First-principles data

At the r2SCAN+rVV10 level, monoclinic C12H9Cl2CuN3S (Cc) shows an absolute value of eQV_zz/h at the sulfur nucleus of 47.6 MHz and a maximum sulfur nuclear quadrupole resonance (NQR) frequency of 26.5 MHz.

According to DFT-PBEsol, tetragonal HgRuMo (I4mm) (lattice fixed to that of MoRuAu) has a min. optical phonon freq. at Γ (imag. as negative) of 158.8 cm-1.

At the DFT-r2SCAN level, tetragonal InHf3 (I4/mmm) shows an average volume per atom of 21.8 Å³ per atom.

At the r2SCAN+SOC level, CB electrons in monoclinic Zn2CdSe3 (Cc) shows a 900 K Seebeck coefficient when doped to 1e+18 carriers per cubic centimeter of -370 uV/K, a 900 K Seebeck coefficient when doped to 1e+19 carriers per cubic centimeter of -186 uV/K and a 900 K Seebeck coefficient when doped to 1e+20 carriers per cubic centimeter of -64 uV/K.

According to r2SCAN+U, triclinic Fe14O15 (P-1) (absolute temperature 300 K) has a phononic part of the thermal conductivity for heat flow along the crystallographic a axis of 5.6 W m-1 K-1, a κ_lat (b axis) of 5.9 W m-1 K-1 and a lattice thermal conductivity along [001] of 5.7 W m-1 K-1.

According to DFT-r2SCAN, tetragonal ZnTaHf2 (P4/mmm) has an average volume per atom of 19.2 Å³ per atom.

At the DFT-r2SCAN level, rhombohedral PbIn2CaCl6 (R3) (remark: doubtful: two programs disagree under PBEsol) shows a signed birefringence (nε − nω) of -0.028.

At the r2SCAN+rVV10 with HSE06 band edges level, antifluorite Na2O(110)/half-Heusler LiZnP(110) shows a valence band lineup (Na2O measured from LiZnP) of -2.03 eV and a conduction band lineup (Na2O measured from LiZnP) of -0.292 eV.

According to r2SCAN with HSE06 band edges, Be substituting for B (BeB) in okayamalite (Ca2SiB2O7) (remark: further charges may be stable) has an ε(0/-) − Ev of 1.52 eV and an Ec − ε(0/-) of 6.20 eV.

According to DFT-r2SCAN, trigonal ordered HgSe0.5S0.5 (P3m1) has a volumetric mass density of 7.63 g/cc, a decomposition energy (negative if stable) of 20 meV atom⁻¹ and an electronic density of states at the Fermi level N(EF) of 0.01 per eV per atom.

According to DFT-HSE06, hexagonal GaScO3 (P63/mmc) has an electronic part of the relative permittivity (εel) of 3.83, a refractive index (RI) of 1.96, an optical birefringence of 0.042, a reflectance in the transparent region below the gap of 0.105 and an electronic polarizability of 6.37 Å³ per formula unit.

At the DFT-r2SCAN level, rhombohedral Ga4PdIr2Sr (R-3m) shows a Ga 4p orbital occupancy per atom of 2.2 and an occupied Ga 4p band center relative to the Fermi level of -3.71 eV.

At the DFT-PBEsol level, neutral antisite N on the C sublattice (NC) in trigonal Ti6CN (P-31c) (cell size N_atoms = 48) (remark: doubtful: the average over energy may be far from the value at the Fermi level itself, and can even change the other way) shows a density of states within about 0.4 eV of the Fermi energy of 0.924 states/eV per atom.

According to r2SCAN+SOC, CB electrons in tetragonal Ba3GeO5 (I4/mcm) has a maximum power factor divided by relaxation time at 300 K with a Seebeck coefficient magnitude of at least 100 μV/K of 14 ×10¹⁰ W/(m K² s).

According to r2SCAN+D3(BJ)-ATM, triclinic C4H6N4O3S2 (P-1) (at a pressure of 4 GPa) has a conduction-band effective mass of 2.49 m0.

According to DFT-HSE06, monoclinic ThCu2Rb2Se4 (C2/m) has a theoretical direct band gap of 1.66 eV.

At the r2SCAN+rVV10 level, C12H14BrCuN2 (P-1) shows an absolute value of eQV_zz/h at the bromine nucleus of 82.9 MHz and a maximum bromine nuclear quadrupole resonance (NQR) frequency of 41.8 MHz.

At the DFT-r2SCAN level, Ni5Ge2 (P63cm) shows a Ni-3d N(EF) per eV per Ni atom of 0.65, a Ge-4s N(EF) per eV per Ge atom of 0.053 and a Ge-4p N(EF) per eV per Ge atom of 0.28.

At the DFT-r2SCAN level, orthorhombic FeV2Ge (Ama2) shows a mean atoms-in-molecules (AIM) charge on V of 0.66 e, a mean atoms-in-molecules (AIM) charge on Fe of -0.26 e and a mean atoms-in-molecules (AIM) charge on Ge of -1.07 e.

According to DFT-HSE06, interstitial P diffusion in cubic yttrium sesquioxide (Y2O3) (Ia-3) (bixbyite, -1 charge state) has a three-dimensional migration energy of 1.14 eV.

At the DFT-r2SCAN level, orthorhombic CuIr2Ca2 (Immm) (remark: metallic, and in good metals electrons carry most of the heat) shows an electronic thermal conductivity κe at 300 K estimated using the Wiedemann-Franz law of 73 W m-1 K-1, a Pugh's ductility index (B/G) of 2.33, a longitudinal sound velocity of 4.31 km s⁻¹, a transverse acoustic velocity of 2.25 km s⁻¹, an average sound speed v_avg of 2.52 km s⁻¹, a TD of 276 K and a lower limit of lattice thermal conductivity of 0.66 W m-1 K-1.

At the mBEEF level, KNaNb2O6 (R3m) (remark: doubtful: the cell and its end members may not have kept one structure) shows a ΔH_mix relative to KNbO3 (R3m) and NaNbO3 (R3m) of 5.736 meV atom⁻¹.

According to r2SCAN+rVV10, orthorhombic hafnium tritelluride (HfTe3) (Cmcm) has an electric field gradient Vzz at Hf of 5.26 ×10²¹ V/m², an asymmetry parameter of the electric field gradient at Hf of 0.28, an absolute value of eQV_zz/h at the hafnium nucleus of 429 MHz and a maximum hafnium nuclear quadrupole resonance (NQR) frequency of 91.1 MHz.

According to r2SCAN+D3(BJ), a neutral Cl vacancy defect (VCl) in monoclinic AlSCl (P21/m) (48-atom host supercell, chemical potentials taken from the elemental phases) has an E_form of 3.84 eV.

At the PBEsol on HSE06 bands+SOC level, trigonal Ga2InP3 (P3m1) shows a 300 K ab-plane hole mobility μh of 272.1 cm2/V·s, an out-of-plane (c-axis) hole mobility at 300 K of 72.27 cm2/V·s, an average hole mobility in the strained plane at 300 K of 272.1 cm2/V·s and a mobility of holes along the normal to the strained plane at T = 300 K of 72.27 cm2/V·s.

At the DFT-r2SCAN level, tetragonal Fe4YAs2 (P42/mnm) shows a magnetization M of 1.51 μB per atom.

At the HSE06+SOC level, positive charge carriers (holes) in monoclinic HfSrF6 (P21/c) (remark: The holes are so heavy that they may hop rather than move in bands, which the calculation assumes) shows a largest ratio of power factor to scattering time at 300 K of 1.1 ×10¹⁰ W/(m K² s), a largest ratio of power factor to scattering time at 600 K of 1.8 ×10¹⁰ W/(m K² s) and a largest ratio of power factor to scattering time at 900 K of 2.1 ×10¹⁰ W/(m K² s).

According to r2SCAN+rVV10, triclinic C8H10Br2Cl4N6O2Pd (P-1) has a stiffness matrix element C24 of -4.0 GPa, a stiffness matrix element C25 of 0.7 GPa, a stiffness matrix element C26 of 12.9 GPa, a stiffness matrix element C34 of -7.0 GPa, a stiffness matrix element C35 of 2.9 GPa and a stiffness matrix element C36 of -0.3 GPa.

At the DFT-r2SCAN level, monoclinic YLuO3 (C2) shows a stiffness matrix element C44 of 78.6 GPa, a stiffness matrix element C55 of 58.9 GPa, a stiffness matrix element C66 of 78.5 GPa, a stiffness matrix element C15 of 0.3 GPa, a stiffness matrix element C25 of 0.0 GPa and a stiffness matrix element C35 of 0.2 GPa.

According to r2SCAN+SOC, tetragonal Fe2NbTi (P4/mmm) has an orbital magnetic moment of niobium with spins along the a axis of -0.013 μ_B.

At the r2SCAN+U level, K3NpCl6 (P21/c) shows a formation energy per atom of -2.33 eV/atom.

According to DFT-r2SCAN, hexagonal Zr3AsTe3 (P63/m) has a formation energy per atom of -1.15 eV/atom.